| formula | symmetry | system | theory | result | experiment |
|---|---|---|---|---|---|
| 8H-ZnS | - | Cl at the S position, Wyckoff site 2b, x = 1/3, y = 2/3, z = 0.84 | r2SCAN with HSE06 band edges | (1+/0) thermodynamic transition level above the valence band edge 3.35 eV; (1+/0) thermodynamic transition level below the conduction band edge 0.04 eV; (0/1-) thermodynamic transition level above the valence band edge 3.36 eV; (0/1-) thermodynamic transition level below the conduction band edge 0.03 eV | ZnS (phase not stated): defect level below the conduction band 0.1 eV (for Cl, donor, Cl on S site), defect level below the conduction band 100 meV (for Cl, donor, anion site) |
| melilite-type Ba2MgGe2O7 | - | interstitial H | r2SCAN with HSE06 band edges | (1+/1-) thermodynamic transition level above the valence band edge 3.90 eV; (1+/1-) thermodynamic transition level below the conduction band edge 1.62 eV | - |
| RbKRuCl6 | P312 | - | DFT-HSE06 | calculated band gap 1.88 eV | - |
| AgTe5 | Cmcm | (023) surface | r2SCAN+rVV10 | vacuum work function 5.10 eV | - |
| GdMoC2 | Pnma | - | DFT-r2SCAN | volume per atom 13.3 Å³/atom | - |
| La8RhIrPt2 | P2/m | - | DFT-r2SCAN | Rh-site V_zz 11.0 ×10²¹ V/m²; asymmetry parameter of the electric field gradient at Rh 0.78 | - |
| Al4C2SeS | I-4 | temperature: 600 K | DFT-r2SCAN | κ_L ∥ a (within one 100 nm grain) 9.5 W/mK; lattice thermal conductivity κ_L of an individual 100 nm crystallite along the b axis 9.5 W/mK; lattice contribution to the thermal conductivity along c within one grain of size 100 nm 8.2 W/mK | - |
| Na2PuAlH8 | P2/m | - | DFT-r2SCAN | energy above the convex hull 57 meV atom⁻¹; atomization energy per atom 2.61 eV per atom; crystallographic density D_x 4.44 g/cm3; formation energy with SOC -0.295 eV per atom | - |